compound & space group & system & method & remark & result \\
\hline
BaCa2PdO5 & Immm & electrons & r²SCAN + SOC & The undoped crystal's own electrons and holes change the coefficient by 10 μV/K or more up to 10²⁰ per cm³ at 300 K, up to 10²⁰ at 600 K and up to 10²⁰ at 900 K, and the second set's often at heavier doping and lower temperature too. Those values hang on the overlap, and on giving electrons and holes the same relaxation time. r2SCAN can close a real gap. HSE06 gives these bands a gap of 1.29 eV & thermoelectric power (TEP) at 300 K with doping of 1e+18 per cubic centimetre -93 μV/K; thermoelectric power (TEP) at 300 K with doping of 1e+19 per cubic centimetre -98 μV/K; thermoelectric power (TEP) at 300 K with doping of 1e+20 per cubic centimetre -122 μV/K; thermoelectric power (TEP) at 300 K with doping of 1e+21 per cubic centimetre -45 μV/K \\
PrTiN2 & Pmmn & (102) surface & r2SCAN & - & work function Φ 3.6 eV \\
rubidium sodium sulfide RbNaS & P4/nmm & - & HSE06 & - & calculated direct band gap 3.54 eV; calculated band gap with SOC 3.44 eV \\
chromium germanium carbide MAX phase & P6$_{3}$/mmc & - & optB88-vdW & - & C$_{33}$ 325 GPa; C$_{44}$ 99.2 GPa; C$_{66}$ 73.2 GPa \\
ordered SrNiRuSi$_{1.5}$Ge$_{0.5}$ & C2 & (001) in-plane biaxial strain of +1.5%, no out-of-plane cell relaxation & PBEsol & without LO-TO splitting & highest phonon wavenumber at q = 0 (without LO–TO splitting) 402 cm^-1 \\
K$_{2}$PtI$_{2}$Br$_{4}$ & I4/mmm & - & r²SCAN+rVV10 & - & ab-plane hole mass 1.6 mₑ; hole effective mass along the c axis 0.59 mₑ \\
ordered In$_{1.5}$Al$_{0.5}$NP & Amm2 & neutral vacant P site, 32-atom simulation cell & r2SCAN & - & total magnetic moment per cell 0.988 Bohr magnetons; largest atomic spin magnetic moment 0.076 Bohr magnetons \\
ordered BeSe$_{0.5}$S$_{0.5}$ & P-4m2 & 300 K & r2SCAN & - & frequency at which the normalised accumulated lattice thermal conductivity reaches 50% 86 cm^-1; frequency at which the normalised accumulated lattice thermal conductivity reaches 90% 206 cm^-1 \\
sodium manganese selenide Na$_{6}$MnSe$_{4}$ & P6$_{3}$mc & - & r²SCAN+rVV10 shifted to the HSE06 gap & - & calculated offset of the absorption onset above the band gap 0.09 eV; optical absorption edge at 10 μm⁻¹ (direct transitions only) 3.76 eV; coefficient of direct absorption for 589 nm light 0.00 per μm; theoretical maximum power conversion efficiency of a 0.5 μm thick solar cell from direct absorption 8.6 % \\
melt-quenched amorphous GeTeSe (atomic ratio Ge:Te:Se = 39:32:29) & - & - & r²SCAN+rVV10 & a learned potential made the glass; this method failed its lab check; its conductivities tend to be low & κ$_{AF}$ at 600 K 0.146 W/m·K \\
TaW$_{3}$Se$_{6}$Te$_{2}$ & P-6m2 & - & LDA & doubtful: it includes the strain energy of another functional's geometry & ΔH$_{f}$ -0.4 eV/atom \\
Ti-Zn-Ga compound Ti$_{6}$ZnGa & Pmm2 & - & r2SCAN & - & largest local moment 0.69 Bohr magnetons; magnetization 0.00 T; absolute value of the spin polarization at E$_{F}$ 0.00 %; lowest energy among non-FM spin configurations, referenced to FM -15 meV per magnetic atom \\